DFT results

SrPd5P2 (Immm)
functional: DFT (r2SCAN)
formation energy from the elements: -0.7 eV per atom

Ge5Si3 (R3m)
functional: GFN1-xTB (tight binding)
frequency of the lowest Γ-point optical mode (negative values denote imaginary frequencies): 48.58 cm-1

CaPo (P63/mmc), temperature: 900, bands: hse06, carriers: electrons, doping: 19
functional: AMSET without the carriers' screening of phonons (r2SCAN's bands fitted to HSE06's, with spin-orbit coupling)
n-type carrier mobility at 900 K computed with AMSET: 13 cm² V⁻¹ s⁻¹
AMSET electron mobility along the second-best axis at 900 K: 16 cm² V⁻¹ s⁻¹
fraction of electron scattering due to polar phonons in the pure crystal at 900 K: 96 %
Fröhlich scattering rate for electrons in the pristine material at 900 K: 298.1 per ps
μ_e (n = 10¹⁹ cm⁻³, 900 K, AMSET): 12 cm² V⁻¹ s⁻¹
n-type electrical conductivity from AMSET at a carrier density of 10¹⁹ cm⁻³ and T = 900 K: 20 S/cm

Ca2HfSnN4 (P2/m)
functional: DFT (r2SCAN)
Pugh ratio (K/G): 1.43
longitudinal sound velocity: 6.84 km/s
v_t: 4.12 km/s
mean sound speed: 4.55 km/s
θ_D: 575 K
minimum lattice thermal conductivity κ_min: 1.5 W m⁻¹ K⁻¹

Ba2YInO5 (Cmc21), at 600 K
functional: DFT (r2SCAN)
cubic-to-harmonic force ratio in percent at classical thermal displacements: 26
percentage of the inverse lifetime of heat-carrying phonons due to four-phonon collisions: 17
coherences' conductivity κ_C as a percentage of total lattice thermal conductivity: 33

Cu2CoF6 (Cc)
functional: r2SCAN+U
E_hull: 85 meV/atom
mass density: 4.70 g/cm³

VGa3 (I4/mmm)
functional: SevenNet-0 (machine-learned potential)
frequency of the lowest Γ-point optical mode (negative values denote imaginary frequencies): 86.49 cm-1

Mg3TeO6 (R-3), Mg on Te's site, site 3a at 0 0 0
functional: DD-RSH-CAM
(3-/4-) thermodynamic transition level above the valence band edge: 5.46 eV
(3-/4-) thermodynamic transition level below the conduction band edge: 1.77 eV

In2Te3 (Cc)
functional: HSE06+SOC
σ/τ (undoped, best-conducting axis, 600 K): 0.00014 ×10¹⁸ per Ω m s
σ/τ (undoped, best-conducting axis, 900 K): 0.0070 ×10¹⁸ per Ω m s
σ/τ (no doping, second principal direction, T = 600 K): 0.00011 ×10¹⁸ per Ω m s
σ/τ (no doping, second principal direction, T = 900 K): 0.0058 ×10¹⁸ per Ω m s
smallest principal value of intrinsic σ/τ at 600 K: 9.3e-05 ×10¹⁸ per Ω m s
smallest principal value of intrinsic σ/τ at 900 K: 0.0052 ×10¹⁸ per Ω m s

SrCuSbOSe2 (P21/m), vacant copper site, in the growth that favours it most
functional: r2SCAN with HSE06 band edges
formation energy in the 0 charge state with the Fermi level at the valence band maximum: 0.69 eV
formation energy in the -1 charge state with the Fermi level at the valence band maximum: 0.75 eV

CaNi3ZnAl (P2/m)
functional: DFT (r2SCAN)
unit cell dimension a: 4.957 Å
b-axis length: 3.952 Å
cell length c: 5.111 Å
mass density: 5.792 g/cm³
average nearest-neighbor distance: 2.524 Å
angle between the a and c axes of the conventional cell: 117.9 deg

NbMo (Imm2)
functional: DFT (r2SCAN)
formation energy from the elements: -0.1 eV per atom